DFT results

| Crystal | Space group | Case | Functional | Calculated band gap [eV] |
|---|---|---|---|---|
| Sr2CuPtO6 | R-3 | - | HSE | 0.0 |
| TiSi3C4 | P3m1 | +2.4% uniaxial strain along [1-100] | HSE | 1.7 |